When amorphous Al2O3-P2O5-SiO2 (molar ratio 50:19.5:30.5) is calculated with r2SCAN+rVV10 (remark: a learned potential made the glass), the vibrational entropy at 300 K is 1.67 k_B per atom and the zero-point energy is 99.1 meV/atom.
When MoGa (space group I41/amd) (on the lattice of CrGa) is calculated with PBEsol+DMFT, the electronic heat capacity coefficient γ is 3.170 mJ/(mol K²).
When tetragonal CsOsF8 (space group P4/nmm) is calculated with r2SCAN, the isochoric heat capacity (50 K) is 70 J/(mol K), the isochoric heat capacity (100 K) is 100 J/(mol K), the isochoric heat capacity (200 K) is 162 J/(mol K), the isochoric heat capacity (298 K) is 198 J/(mol K), the isochoric heat capacity (600 K) is 234 J/(mol K) and the isochoric heat capacity (1000 K) is 244 J/(mol K).
We ran PBEsol+DMFT on hexagonal Ni3N and found that its electronic heat capacity coefficient γ is 7.960 mJ/(mol K²).
We ran r2SCAN+U on tetragonal Eu2NiO4 (space group I4/mmm) and found that its energy above hull is 68 meV/atom, its states at Fermi level is 0.98 per eV per atom, its unenhanced Sommerfeld coefficient is 16.17 mJ/(mol K²) and its density is 8.20 g/cm³.
We ran PBEsol+DMFT on Ti6CrSb2 (space group Amm2) (at 12 GPa) and found that its electronic heat capacity coefficient γ is 25.821 mJ/(mol K²).
We ran PBEsol+DMFT on Pt3RhCo6 (space group P3m1) and found that its electronic heat capacity coefficient γ is 204.8 mJ/(mol K²).
We ran r2SCAN+rVV10 on orthorhombic Tl4PbI6 (space group Pbam) and found that its vibrational entropy (50 K) is 211 J/(mol K), its vibrational entropy (100 K) is 380 J/(mol K), its vibrational entropy (200 K) is 564 J/(mol K), its vibrational entropy (298 K) is 672 J/(mol K), its vibrational entropy (600 K) is 864 J/(mol K) and its vibrational entropy (1000 K) is 1004 J/(mol K).
We ran r2SCAN on tetragonal Mg2AgGa9 (space group P4/mmm) and found that its energy above hull is 99 meV/atom, its cohesive energy is 2.64 eV/atom, its states at Fermi level is 0.29 per eV per atom, its unenhanced Sommerfeld coefficient is 8.3 mJ/(mol K²) and its density is 6.12 g/cm³.
We ran PBEsol+DMFT on La2Ni2GaAs (space group P-6m2) and found that its electronic heat capacity coefficient γ is 13.116 mJ/(mol K²).
We ran PBEsol+DMFT on orthorhombic Cr5Co3 (space group Cmmm) and found that its electronic heat capacity coefficient γ is 46.776 mJ/(mol K²).
When Ti2RhPt (space group P4/mmm) is calculated with r2SCAN, the energy above hull is 19 meV/atom, the cohesive energy is 6.01 eV/atom, the states at Fermi level is 0.72 per eV per atom, the unenhanced Sommerfeld coefficient is 6.80 mJ/(mol K²), the density is 10.85 g/cm³ and the formation energy with spin-orbit coupling is -0.889 eV/atom.
When tetragonal Ti4Zn (space group I4/mmm) is calculated with PBEsol+DMFT, the electronic heat capacity coefficient γ is 17.765 mJ/(mol K²).
We ran LDA on MgY2Al (space group Fm-3m) and found that its lowest optical phonon at the zone centre (negative if imaginary) is 160.6 cm⁻¹, its mean linear thermal expansion coefficient at 300 K is 11.42 10⁻⁶/K, its mean Grüneisen parameter at 300 K is 1.246, its heat capacity at constant pressure at 300 K is 96.60 J/(mol K) and its entropy at 298.15 K is 134.48 J/(mol K).
When tetragonal La4CoBi2 (space group I4/mmm) is calculated with PBEsol+DMFT, the electronic heat capacity coefficient γ is 15.995 mJ/(mol K²).
When cubic V2Ni21B6 (space group Fm-3m) is calculated with r2SCAN, the energy above hull is 6 meV/atom, the cohesive energy is 5.24 eV/atom, the states at Fermi level is 0.74 per eV per atom, the unenhanced Sommerfeld coefficient is 50.8 mJ/(mol K²) and the density is 8.40 g/cm³.
We ran r2SCAN on CaLa6Zn5 (space group Cmmm) and found that its energy above hull is 45 meV/atom, its cohesive energy is 2.99 eV/atom, its states at Fermi level is 0.85 per eV per atom, its unenhanced Sommerfeld coefficient is 23.9 mJ/(mol K²) and its density is 5.98 g/cm³.
We ran r2SCAN+U on monoclinic Ca2CoF6 (space group P2_1/c) and found that its isochoric heat capacity (50 K) is 32.4 J/(mol K), its isochoric heat capacity (100 K) is 93.6 J/(mol K), its isochoric heat capacity (200 K) is 167.4 J/(mol K), its isochoric heat capacity (298 K) is 194.4 J/(mol K), its isochoric heat capacity (600 K) is 216.0 J/(mol K) and its isochoric heat capacity (1000 K) is 221.4 J/(mol K).
When rhombohedral Co2Ni6Cu3 (space group R-3m) is calculated with r2SCAN, the energy above hull is 34 meV/atom, the cohesive energy is 4.44 eV/atom, the states at Fermi level is 0.77 per eV per atom, the unenhanced Sommerfeld coefficient is 20.1 mJ/(mol K²) and the density is 9.27 g/cm³.
When monoclinic La6P5S (space group C2/m) is calculated with r2SCAN+rVV10, the energy above hull is 0.0 meV/atom, the cohesive energy is 5.82 eV/atom, the states at Fermi level is 0.20 per eV per atom, the unenhanced Sommerfeld coefficient is 5.6 mJ/(mol K²) and the density is 5.18 g/cm³.
When Pd2AgAl8 (space group C2/m) is calculated with r2SCAN, the energy above hull is 54 meV/atom, the cohesive energy is 3.94 eV/atom, the states at Fermi level is 0.20 per eV per atom, the unenhanced Sommerfeld coefficient is 5.2 mJ/(mol K²) and the density is 5.06 g/cm³.
When tetragonal BaAgBi2 (space group P4/nmm) is calculated with r2SCAN+rVV10, the energy above hull is 80 meV/atom, the cohesive energy is 3.16 eV/atom, the states at Fermi level is 0.60 per eV per atom, the unenhanced Sommerfeld coefficient is 5.64 mJ/(mol K²), the density is 8.60 g/cm³ and the formation energy with spin-orbit coupling is -0.577 eV/atom.
We ran r2SCAN on Th2CuSi3 (space group P-6m2) and found that its energy above hull is 12 meV/atom, its cohesive energy is 5.68 eV/atom, its states at Fermi level is 0.37 per eV per atom, its unenhanced Sommerfeld coefficient is 5.22 mJ/(mol K²), its density is 8.39 g/cm³ and its formation energy with spin-orbit coupling is -0.725 eV/atom.
When tetragonal Sc5RhZn4 (space group P4/mmm) is calculated with r2SCAN, the energy above hull is 7 meV/atom, the cohesive energy is 3.68 eV/atom, the states at Fermi level is 0.70 per eV per atom, the unenhanced Sommerfeld coefficient is 16.6 mJ/(mol K²) and the density is 5.41 g/cm³.
We ran r2SCAN on Cu3Mo2O9 (space group P-1) and found that its vibrational entropy (50 K) is 32 J/(mol K), its vibrational entropy (100 K) is 95 J/(mol K), its vibrational entropy (200 K) is 216 J/(mol K), its vibrational entropy (298 K) is 312 J/(mol K), its vibrational entropy (600 K) is 518 J/(mol K) and its vibrational entropy (1000 K) is 686 J/(mol K).
We ran PBEsol on hexagonal LaSeF (space group P-6m2) and found that its lowest optical phonon at the zone centre (negative if imaginary) is 128.3 cm⁻¹, its mean linear thermal expansion coefficient at 300 K is 11.85 10⁻⁶/K, its thermal expansion coefficient across the c axis at 300 K is 10.32 10⁻⁶/K, its thermal expansion coefficient along the c axis at 300 K is 14.90 10⁻⁶/K, its mean Grüneisen parameter at 300 K is 1.638 and its heat capacity at constant pressure at 300 K is 71.04 J/(mol K).
We ran r2SCAN on monoclinic Y6PdAs2Se3 (space group C2/m) and found that its energy above hull is 39 meV/atom, its cohesive energy is 5.29 eV/atom, its states at Fermi level is 0.49 per eV per atom, its unenhanced Sommerfeld coefficient is 13.9 mJ/(mol K²) and its density is 5.83 g/cm³.
We ran r2SCAN+rVV10 on orthorhombic Sr5Al2As6 (space group Pbam) and found that its isochoric heat capacity (50 K) is 113 J/(mol K), its isochoric heat capacity (100 K) is 224 J/(mol K), its isochoric heat capacity (200 K) is 290 J/(mol K), its isochoric heat capacity (298 K) is 308 J/(mol K), its isochoric heat capacity (600 K) is 320 J/(mol K) and its isochoric heat capacity (1000 K) is 322 J/(mol K).
When rhombohedral BaSnF6 (space group R-3) (element: Sn) is calculated with r2SCAN, harmonic, the ratio of the lowest phonon gap's upper edge to its lower (1 if there is no gap) by r2SCAN is 1.44, the zero-point energy by r2SCAN is 47.8 meV per atom, the vibrational entropy at 298 K by r2SCAN is 221.6 J/(mol K), the mean frequency of Sn's vibrations by r2SCAN is 220 cm⁻¹, the mean force constant of Sn by r2SCAN is 577 N/m and the root-mean-square displacement of Sn along one axis at 0 K by r2SCAN is 0.0353 Å.
When cubic NbCd3 (space group Pm-3m) is calculated with PBEsol+DMFT, the electronic heat capacity coefficient γ is 4.900 mJ/(mol K²).
We ran PBEsol+DMFT on tetragonal SrMg2Rh2 (space group P4/mbm) and found that its electronic heat capacity coefficient γ is 3.180 mJ/(mol K²).
When rock-salt ScSe (space group Fm-3m) is calculated with r2SCAN, harmonic, at constant volume, the harmonic heat capacity at 298 K by r2SCAN is 47.4 J/(mol K).